DFT results

Ga3BNSb3 (Cm) / r²SCAN (remark: without LO-TO splitting) / ω_max(Γ): 906 1/cm
TiV2As3 (Pmc2_1) / r²SCAN / magnetic moment per atom: 0.00 μB/atom